At the r2SCAN level, cation-ordered rock-salt trilithium niobate (100) (top layer Li3O3, then NbO) shows a surface energy σ of 0.70 J m⁻².
At the r2SCAN level, PdAl2 (211) (Fm-3m, cubic) shows a surface energy σ of 1.17 J m⁻².
At the MACE-MPA-0 (machine-learned potential) level, the (010) surface of Ag2HgGeSe3Te (Cm) (8.4 Å film) shows a surface energy σ of 0.22 J m⁻².
At the r2SCAN level, Rb2CdGe (310) (Cmcm, orthorhombic) (remark: perhaps lowered by a distortion) shows a surface energy σ of 0.36 J m⁻².
At the r2SCAN level, Te8Se (111) (C2, monoclinic) shows a surface energy σ of 0.09 J m⁻².
At the r2SCAN level, Ni8ZnSi2 (114) (Immm, orthorhombic) (spin-restricted) shows a surface energy σ of 2.16 J m⁻².
At the r2SCAN+U level, the (11-20) surface of Sc2In4O9 (P-3c1) shows a surface energy σ of 1.54 J m⁻².
According to r2SCAN, the (11-20) surface of MnCo2Ga4 (R-3m) has a surface energy σ of 1.48 J m⁻².
At the PBEsol level, TiNiSb2 (11-22) (P-3m1, trigonal) (spin-restricted) shows a surface energy σ of 1.23 J m⁻².
At the r2SCAN level, the (100) facet of niningerite (magnesium monosulfide) shows a surface energy σ of 0.49 J m⁻².
At the r2SCAN level, uranyl oxide (101) (Pnma, orthorhombic) shows a surface energy σ of 0.61 J m⁻².
According to BEEF-vdW, the (11-20) surface of Ca2NH (R-3m) (7.1 Å film) (remark: doubtful: it includes the strain energy of another functional's geometry) has a surface energy σ of 1.14 J m⁻².
According to r2SCAN, the (11-20) surface of BaPdP (P63/mmc) (4.2 Å film) has a surface energy σ of 0.84 J m⁻².
According to r2SCAN, the (310) surface of HgCd4O5 (I4/m) (ending in HgCd4O5 over HgCd4O5) has a surface energy σ of 0.62 J m⁻².
At the r2SCAN+rVV10 level, elemental sulfur (02-21) (R-3, rhombohedral) shows a surface energy σ of 0.18 J m⁻².
At the HSE06 level, Mg4Au5Al (110) (P4/mmm, tetragonal) (d_slab = 9.2 Å) (remark: doubtful: it includes the strain energy of another functional's geometry) shows a surface energy σ of 0.83 J m⁻².
At the r2SCAN level, calcium selenate (100) (Cmce, orthorhombic) (top layer O, then CaSeO2) shows a surface energy σ of 0.39 J m⁻².
According to r2SCAN+rVV10, Ba2CuScO4 (100) (P4/mmm, tetragonal) has a surface energy σ of 1.12 J m⁻².
At the r2SCAN+SOC level, WSb2S (010) (C2/m, monoclinic) (d_slab = 4.8 Å) (remark: doubtful: it includes the strain energy of another functional's geometry) shows a surface energy σ of 0.82 J m⁻².
According to r2SCAN+rVV10, Sc15N17 (001) (I4mm, tetragonal) (remark: may be polar) has a surface energy σ of 1.52 J m⁻².
At the r2SCAN+rVV10 level, the (112) surface of Pd2SeI2 (I41/amd) shows a surface energy σ of 0.46 J m⁻².
According to r2SCAN, the (11-20) surface of CsPb30Se30Br (R-3) has a surface energy σ of 0.30 J m⁻².
According to PBEsol, TiPd4Ni3Ge4 (001) (P-42m, tetragonal) (d_slab = 19.2 Å) has a surface energy σ of 0.95 J m⁻².
According to PBEsol, RhPt5 (110) (P4/mmm, tetragonal) (d_slab = 5.8 Å) has a surface energy σ of 2.34 J m⁻².
According to optB88-vdW, CrMn2Ni (110) (P4/mmm, tetragonal) (d_slab = 6.1 Å) (remark: doubtful: it includes the strain energy of another functional's geometry) has a surface energy σ of 2.38 J m⁻².
According to r2SCAN, cubic Laves phase ZrCo2 (311) has a surface energy σ of 2.33 J m⁻².
According to r2SCAN+rVV10, wurtzite beryllium telluride (21-30) has a surface energy σ of 0.55 J m⁻².
According to HSE12s, the (10-10) surface of Ru2RhAl3 (P-3m1) (10.9 Å film) (remark: doubtful: it includes the strain energy of another functional's geometry) has a surface energy σ of 2.96 J m⁻².
According to r2SCAN, Cu2Mn3O8 (100) (C2/m, monoclinic) has a surface energy σ of 0.64 J m⁻².
According to r2SCAN, Mg4Zn3O7 (010) (C2/m, monoclinic) has a surface energy σ of 0.98 J m⁻².
At the r2SCAN level, the (001) surface of Sr2GaGeP (P21/m) shows a surface energy σ of 0.63 J m⁻².
According to r2SCAN+rVV10, NbZn2Ga (111) (P4/mmm, tetragonal) has a surface energy σ of 1.99 J m⁻².